DFT results

[r2SCAN meta-GGA] V7P4 (C2/m) (remark: metallic, and in good metals electrons carry most of the heat): K/G = 1.70, P-wave velocity VP = 8.12 km s⁻¹, S-wave velocity VS = 4.66 km s⁻¹, average sound velocity = 5.18 km s⁻¹, TD = 662 K, theoretical minimum κL = 1.8 W/(m K)
[r2SCAN meta-GGA] Y2NiGa8 (P4/mmm) (remark: metallic, and in good metals electrons carry most of the heat): K/G = 1.79, P-wave velocity VP = 4.65 km s⁻¹, S-wave velocity VS = 2.63 km s⁻¹, average sound velocity = 2.93 km s⁻¹, TD = 334 K, theoretical minimum κL = 0.81 W/(m K)
[r2SCAN meta-GGA] SrCa2IrO6 (P2_1/c, no. 14): K/G = 1.99, P-wave velocity VP = 5.71 km s⁻¹, S-wave velocity VS = 3.13 km s⁻¹, average sound velocity = 3.49 km s⁻¹, TD = 435 K, theoretical minimum κL = 1.2 W/(m K)
[r2SCAN meta-GGA] Ca2LaBiO6 (R-3, no. 148): K/G = 1.99, P-wave velocity VP = 5.80 km s⁻¹, S-wave velocity VS = 3.18 km s⁻¹, average sound velocity = 3.55 km s⁻¹, TD = 425 K, theoretical minimum κL = 1.1 W/(m K)